Computed values

We ran r²SCAN+rVV10 on AuRhS₂ (space group R3̄m, No. 166) and found that its magnetic moment per formula unit is 0.00 μB.
When clinoenstatite-type MgGeO₃ is calculated with r2SCAN meta-GGA, the magnetic moment is 0.00 μB/formula unit.